First-principles data

[r²SCAN] cadmium silicon diphosphide (I-42d): cell volume V (16 atoms) = 339.9 Å³
[AM05] AuCu3 (P-6m2): unit-cell volume = 52.56 Å³, number of formula units Z = 1, volume per atom = 13.14 Å³
[r2SCAN+U] Mn4NF5 (C2): unit cell volume = 261.6 Å³, number of atoms in the cell = 20
[PBEsol] CsLi2Sb (R-3m): unit-cell volume (hexagonal axes) = 372.9 Å³, number of atoms in the cell = 12
[r2SCAN+rVV10] Mg2BeAs2 (I-42d): volume of the unit cell = 407.0 Å³, number of formula units Z = 4
[r²SCAN] RbK3PO3N (P2_13): unit-cell volume = 730.4 Å³, number of atoms in the cell = 36
[SevenNet-0 (machine-learned potential)] YHg (Pm-3m): cell volume = 52.10 Å³, number of formula units Z = 1
[PBEsol] wurtzite InSb (P63mc): unit cell volume = 137.0 Å³, number of atoms in the cell = 4
[PET-OMat-S (machine-learned potential)] cubic Laves phase LuAl2 (Fd-3m): unit cell volume (24 atoms) = 466.3 Å³
[vdW-DF2] Ti2AlC MAX phase (P6_3/mmc): unit cell volume = 116.2 Å³, number of formula units Z = 2
[PBEsol] wurtzite gallium mononitride (P6_3mc): unit-cell volume = 45.44 Å³, number of formula units Z = 2, volume per atom = 11.36 Å³
[r2SCAN+rVV10] GeCl (P-3m1): cell volume V (Z = 2) = 111.8 Å³